{"formula": "HgCu₂SiTe₃Se", "sg": "No. 8", "xc": "r2SCAN+rVV10", "conventional cell volume [Å³]": 418.6, "number of formula units Z": 2}
{"formula": "intermetallic SrRuGa", "sg": "No. 129", "xc": "DFT (r2SCAN)", "conventional cell volume (6 atoms) [Å³]": 142.6}
{"formula": "rock-salt SnTe", "sg": "Fm-3m", "xc": "LAK", "conventional cell volume (Z = 4) [Å³]": 279.5}
{"formula": "Ga2Al2P3As", "sg": "Amm2", "xc": "PET-OMAD-S (machine-learned potential)", "conventional cell volume [Å³]": 334.3, "number of formula units Z": 2, "volume per atom [Å³]": 20.90}
{"formula": "intermetallic Au₅Al", "sg": "No. 123", "xc": "DFT (r2SCAN)", "conventional cell volume [Å³]": 102.3, "number of formula units Z": 1, "volume per atom [Å³]": 17.04}
{"formula": "lithium platinum titanium oxide Li₄PtTiO₆", "sg": "No. 5", "xc": "DFT (r2SCAN)", "conventional cell volume [Å³]": 214.8, "number of atoms in the cell": 24}
{"formula": "ZnIn2TiO6", "sg": "Ibca", "xc": "hybrid DFT (HSE06)", "conventional cell volume [Å³]": 945.6, "number of atoms in the cell": 80}
{"formula": "intermetallic CoPdHg₈", "sg": "No. 221", "xc": "DFT (r2SCAN)", "conventional cell volume [Å³]": 239.3, "number of atoms in the cell": 10}
{"formula": "FeY₄As₄O", "sg": "No. 107", "xc": "r2SCAN+rVV10", "conventional cell volume [Å³]": 3395, "number of atoms in the cell": 160}
{"formula": "intermetallic Zr₂FePd₃", "sg": "No. 166", "xc": "optB86b-vdW", "conventional cell volume (hexagonal axes, Z = 3) [Å³]": 297.9, "volume per atom [Å³]": 16.55}
{"formula": "strontium selenate", "sg": "No. 141", "xc": "DFT (PBEsol)", "conventional cell volume (Z = 4) [Å³]": 369.5}
{"formula": "iron nickel boride FeNiB₂", "sg": "No. 119", "xc": "DFT (PBE)", "conventional cell volume (16 atoms) [Å³]": 128.4, "volume per atom [Å³]": 8.024}
{"formula": "iron indium selenide", "sg": "No. 121", "xc": "r2SCAN+rVV10", "conventional cell volume (Z = 2) [Å³]": 380.7}
{"formula": "Al₂B₃As₄P", "sg": "No. 8", "xc": "PET-MAD-S 1.6+D3(BJ) (machine-learned potential)", "conventional cell volume (20 atoms) [Å³]": 326.5}
{"formula": "ordered InAl₀.₅Ga₀.₅Se₃", "sg": "No. 146", "xc": "DFT (PBE)", "conventional cell volume (hexagonal axes, 30 atoms) [Å³]": 723.1, "volume per atom [Å³]": 24.10}
{"formula": "lead copper oxide Pb₂Cu₅O₈", "sg": "No. 44", "xc": "DFT (r2SCAN)", "conventional cell volume [Å³]": 411.9, "number of formula units Z": 2}
{"formula": "antimony sulfide", "sg": "No. 167", "xc": "DFT (PBEsol)", "remark": "doubtful: it relaxed to a cell whose proportions differ from the given one's by over 8%", "conventional cell volume (hexagonal axes) [Å³]": 778.9, "number of atoms in the cell": 30}
{"formula": "intermetallic SrTiCu", "sg": "No. 139", "xc": "DFT (r2SCAN)", "conventional cell volume [Å³]": 4064, "number of formula units Z": 48}
{"formula": "ordered Ba₀.₂₅Sr₀.₂₅Ca₀.₅NiSi", "sg": "No. 107", "xc": "DFT (PBEsol)", "conventional cell volume [Å³]": 505.4, "number of atoms in the cell": 24}
{"formula": "PdH", "sg": "Fm-3m", "xc": "optB86b-vdW", "conventional cell volume (8 atoms) [Å³]": 69.20, "volume per atom [Å³]": 8.650}
{"formula": "ZrHf₂GeO₈", "sg": "No. 10", "xc": "DFT (PBEsol)", "conventional cell volume [Å³]": 140.7, "number of formula units Z": 1}
{"formula": "Ti3N", "sg": "R-3c", "xc": "SevenNet-0 (machine-learned potential)", "conventional cell volume (hexagonal axes) [Å³]": 332.4, "number of atoms in the cell": 24}
{"formula": "Fe4Pd5", "sg": "I4/mmm", "xc": "DFT (r2SCAN)", "conventional cell volume (18 atoms) [Å³]": 251.1, "volume per atom [Å³]": 13.95}
{"formula": "intermetallic CoNi", "sg": "No. 166", "xc": "MEAM (force field)", "conventional cell volume (hexagonal axes) [Å³]": 65.99, "number of atoms in the cell": 6}